DFT (r2SCAN) run on uranium cobalt silicide UCoSi2 (Cmcm) finished: states at Fermi level with spin-orbit coupling = 0.71 per eV per atom
DFT (r2SCAN) run on FeNiAs (P4/nmm), no spin finished: formation energy = 0.10 eV/atom
r²SCAN+rVV10 run on TlAgGeBr4 (P21/m) finished: field gradient Vzz (Tl) = -7.19 ×10²¹ V/m², field gradient's asymmetry (Tl) = 0.45, field gradient Vzz (Ag) = -10.1 ×10²¹ V/m², field gradient's asymmetry (Ag) = 0.09, field gradient Vzz (Ge) = -7.63 ×10²¹ V/m², field gradient's asymmetry (Ge) = 0.34
DFT (r2SCAN) run on Mg2AlO2(BO3) (Pbam), at 600 K finished: lattice thermal conductivity within one 100 nm grain (a) = 6.9 W/(m K), lattice thermal conductivity within one 100 nm grain (b) = 5.2 W/(m K), lattice thermal conductivity within one 100 nm grain (c) = 12 W/(m K)
hybrid DFT (HSE06) run on rubidium scandium zirconium sulfide Rb2Sc2ZrS6 (C2/m) finished: calculated band gap = 2.47 eV
DFT (r2SCAN) run on CrN2 (P63/mmc), (10-10) surface, ending in Cr over 4 N finished: outer atoms move out from slab middle (Cr) = -0.15 Å
DFT (r2SCAN) run on magnesium beryllium telluride MgBe2Te3 (Cc) finished: mean distance from the Te site to its first shell of neighbours = 2.512 Å
DFT (r2SCAN) run on Sr6RhPt2 intermetallic (P-31m) finished: mean Bader charge (Sr) = 1.15 e, mean Bader charge (Rh) = -2.87 e, mean Bader charge (Pt) = -2.02 e
DFT (r2SCAN) run on cesium copper plutonium oxide Cs2CuPu3O12 (C2/m) finished: states at Fermi level with spin-orbit coupling = 0.10 per eV per atom
PBEsol+DMFT run on rock-salt chromium nitride, Al_{Cr} defect, doped with 12.5% aluminum (remark: not the ground state) finished: largest lasting moment of a d shell in the paramagnet = 2.710 μB, largest instantaneous moment of a d shell = 2.947 μB
DFT (r2SCAN) run on Co4NiAl3 intermetallic (P4mm) finished: net magnetic moment = 0.74 μB/atom
DFT (r2SCAN) run on palladium zinc silicide Pd4Zn3Si (I4/mmm) finished: plasma frequency = 6.78 eV, rms Fermi velocity = 8.08 ×10⁵ m/s, resistivity times mean free path = 9.11 ×10⁻¹⁶ Ω m², lowest plasma frequency = 6.47 eV, highest plasma frequency = 7.38 eV, resistivity times mean free path along best axis = 9.05 ×10⁻¹⁶ Ω m²
HISS run on USbBi (P4/nmm), +3.6% biaxial strain in the (001) plane finished: density of states within about 0.4 eV of the Fermi level = 0.321 states/eV per atom, largest spin moment on one atom = 2.073 μB
hybrid DFT (HSE06) run on zinc nitride (Ia-3) finished: net magnetic moment = 0.00 μB/atom
r²SCAN+U run on iron vanadium oxide FeV2O6 (C2/c) finished: net magnetic moment = 0.00 μB/atom
DD-RSH-CAM run on dolomite calcium magnesium carbonate (R-3), La_{Ca} defect finished: transition level above valence band (+1/0) = 7.81 eV, transition level below conduction band (+1/0) = 2.42 eV, transition level above valence band (0/-1) = 7.81 eV, transition level below conduction band (0/-1) = 2.42 eV
PET-MAD-S 1.6 (machine-learned potential) run on Ga3Al2P2Bi3 (R3m) (remark: without LO-TO splitting) finished: highest zone-center phonon frequency = 405 cm-1
HSE06 with spin–orbit coupling run on orthorhombic iron disulfide, mobile holes (h⁺) finished: Seebeck coefficient at 900 K (doping 1e+18 per cm³) = 662 μV/K, Seebeck coefficient at 900 K (doping 1e+19 per cm³) = 464 μV/K, Seebeck coefficient at 900 K (doping 1e+20 per cm³) = 273 μV/K, Seebeck coefficient at 900 K (doping 1e+21 per cm³) = 126 μV/K
r²SCAN with spin–orbit coupling run on shandite-type Pb2Pd3S2, mobile holes (h⁺) (remark: The undoped crystal's own electrons and holes change the coefficient by 10 μV/K or more up to 10²¹ per cm³ at 300 K, up to 10²¹ at 600 K and up to 10²¹ at 900 K, and the second set's often at heavier doping and lower temperature too. Those values, of which some even have their sign reversed, hang on the overlap, and on giving electrons and holes the same relaxation time. r2SCAN can close a real gap) finished: Seebeck coefficient at 600 K (doping 1e+18 per cm³) = -32 μV/K, Seebeck coefficient at 600 K (doping 1e+19 per cm³) = -32 μV/K, Seebeck coefficient at 600 K (doping 1e+20 per cm³) = -28 μV/K, Seebeck coefficient at 600 K (doping 1e+21 per cm³) = 10 μV/K
rVV10 run on calcium thorium bromide CaThBr6 (Pmma), two-dimensional structure, number of layers: 1 (remark: doubtful: a label or description may not fit the structure that was computed) finished: surface electron affinity = 4.42 eV
DFT (r2SCAN) run on CuAuZn2 intermetallic (Pmmn) finished: nearest neighbours (Cu–Zn) = 2.66 Å, nearest neighbours (Au–Zn) = 2.67 Å
DFT (r2SCAN) run on Ba2Ag2Zn intermetallic (C2/m) finished: plasma frequency = 2.60 eV, rms Fermi velocity = 3.67 ×10⁵ m/s, resistivity times mean free path = 28.8 ×10⁻¹⁶ Ω m², lowest plasma frequency = 2.03 eV, highest plasma frequency = 2.90 eV, resistivity times mean free path along best axis = 24.7 ×10⁻¹⁶ Ω m²
DFT (r2SCAN) run on Pd5As (C2/m) finished: resistivity times mean free path along worst axis = 17.6 ×10⁻¹⁶ Ω m²
DFT (r2SCAN) run on CsVAs2O7 (C2), +1.5% biaxial strain in the (010) plane finished: lattice constant a = 7.704 Å, lattice constant b = 8.470 Å, lattice constant c = 6.397 Å, density = 3.546 g/cm³, mean distance to the nearest neighbour = 1.848 Å, shortest distance from V to its first shell of neighbours = 1.994 Å